| compound | symmetry | case | method | a-axis κph within one 100 nm crystallite [W/(m K)] | intragranular κ_lat along the b axis (grain size 100 nm) [W/(m K)] | phonon thermal conductivity in the c direction inside one 100 nm grain [W/(m K)] |
|---|---|---|---|---|---|---|
| Y2WO6 | P212121 | temperature: 300 K | r²SCAN | 2.4 | 2.2 | 2.2 |